## ScTi2N2 in R-3m
r²SCAN results
median-to-maximum ratio of the plasma frequencies along the three principal axes: 1
solar absorptance of a flat surface: 52 %
daylight transmittance at a film thickness of 10 nm: 38 %
−Re(ε)/Im(ε) at a wavelength of 633 nm: 0.00
R at 633 nm: 47 %
difference in reflectivity between polarization directions at a wavelength of 633 nm: 15 points

## Y3Ni4Ga4 in Immm
r²SCAN results
median-to-maximum ratio of the plasma frequencies along the three principal axes: 0.79
solar absorptance of a flat surface: 36 %
daylight transmittance at a film thickness of 10 nm: 35 %
−Re(ε)/Im(ε) at a wavelength of 633 nm: 0.47
R at 633 nm: 59 %
difference in reflectivity between polarization directions at a wavelength of 633 nm: 9 points

## Sc2NiSi in Amm2
r2SCAN+rVV10 results
median-to-maximum ratio of the plasma frequencies along the three principal axes: 0.40
solar absorptance of a flat surface: 43 %
daylight transmittance at a film thickness of 10 nm: 29 %
−Re(ε)/Im(ε) at a wavelength of 633 nm: 0.15
R at 633 nm: 57 %
difference in reflectivity between polarization directions at a wavelength of 633 nm: 2 points

## FeCo4Ga in P3m1
r²SCAN results
median-to-maximum ratio of the plasma frequencies along the three principal axes: 1
solar absorptance of a flat surface: 35 %
daylight transmittance at a film thickness of 200 nm: 0.00 %
−Re(ε)/Im(ε) at a wavelength of 555 nm: 0.22
R at 555 nm: 59 %
difference in reflectivity between polarization directions at a wavelength of 555 nm: 6 points

## Ba2Ta15O32 in R-3
r²SCAN results
median-to-maximum ratio of the plasma frequencies along the three principal axes: 1
solar absorptance of a flat surface: 79 %
daylight transmittance at a film thickness of 10 nm: 63 %
−Re(ε)/Im(ε) at a wavelength of 633 nm: 0.00
R at 633 nm: 24 %
difference in reflectivity between polarization directions at a wavelength of 633 nm: 4 points

## Zr9Mo4Co in P63/mmc
r²SCAN results
median-to-maximum ratio of the plasma frequencies along the three principal axes: 0.90
solar absorptance of a flat surface: 36 %
daylight transmittance at a film thickness of 200 nm: 0.00 %
−Re(ε)/Im(ε) at a wavelength of 555 nm: 0.11
R at 555 nm: 60 %
difference in reflectivity between polarization directions at a wavelength of 555 nm: 4 points

## V4BeC2 in Cmcm
r²SCAN results
median-to-maximum ratio of the plasma frequencies along the three principal axes: 0.70
solar absorptance of a flat surface: 44 %
daylight transmittance at a film thickness of 10 nm: 21 %
−Re(ε)/Im(ε) at a wavelength of 633 nm: 0.00
R at 633 nm: 54 %
difference in reflectivity between polarization directions at a wavelength of 633 nm: 3 points